* ZrWC2 (P-6m2): MACE-MPA-0 (machine-learned potential) unit cell volume (4 atoms) 44.96 Å³
* rhombohedral NiLiF6 (#148): r2SCAN+U unit cell volume (hexagonal axes) 249.8 Å³, number of atoms in the cell 24
* monoclinic InSc6AlN8 (#12): r2SCAN meta-GGA unit cell volume 360.6 Å³, number of formula units Z 2
* LaZrPO6 (P312): DFT (PBEsol) unit cell volume 113.5 Å³, number of formula units Z 1
* tetragonal AlCu6Ni (#123): DFT (PBEsol) unit cell volume 91.73 Å³, number of atoms in the cell 8
* Ni3Ag6InSb (Cm): HSE06 hybrid DFT unit cell volume (Z = 2) 359.8 Å³, volume per atom 16.35 Å³
* tetragonal TiNbGe (#139): PET-OMat-S (machine-learned potential) unit cell volume (Z = 4) 198.8 Å³, volume per atom 16.57 Å³
* cubic GaTaIr2 (#225): r2SCAN meta-GGA unit cell volume 245.9 Å³, number of formula units Z 4
* tetragonal Ac7O8Te2 (#139): r2SCAN+D4 unit cell volume 849.0 Å³, number of atoms in the cell 34
* cubic NiV6Si (#200): SevenNet-l3i5 (machine-learned potential) unit cell volume (8 atoms) 102.3 Å³, volume per atom 12.79 Å³
* monoclinic K2Te5 (#12): r2SCAN meta-GGA unit cell volume (14 atoms) 533.8 Å³
* trigonal Ir6CoFe2 (#162): DFT (PBEsol) unit cell volume 118.2 Å³, number of formula units Z 1
* rocksalt sodium hydride: DFT (PBEsol) unit cell volume 110.0 Å³, number of formula units Z 4
* BaSrMg10Ni4 (C2/m): DFT (PBEsol) unit cell volume 691.2 Å³, number of formula units Z 2, volume per atom 21.60 Å³
* cubic In2Ni6N (#225): DFT (PBEsol) unit cell volume (36 atoms) 421.8 Å³
* AuInO2 (R-3m): SevenNet-0 (machine-learned potential) unit cell volume (hexagonal axes) 184.9 Å³, number of atoms in the cell 12